Ba₂PtNi₃ [R-3m, rhombohedral]
functional: WC
volume of the conventional unit cell (hexagonal axes): 330.4 Å³
number of formula units Z: 3

SnGeO₄ [Cmmm, orthorhombic]
functional: PBE+D3
volume of the conventional unit cell: 134.2 Å³
number of formula units Z: 2

A15 niobium-germanium [Pm-3n, cubic]
functional: RPBE
volume of the conventional unit cell: 140.0 Å³
number of atoms in the cell: 8

NaInCr₂O₈·2H₂O [C2/m, monoclinic]
functional: DFT-r2SCAN
volume of the conventional unit cell: 408.6 Å³
number of formula units Z: 2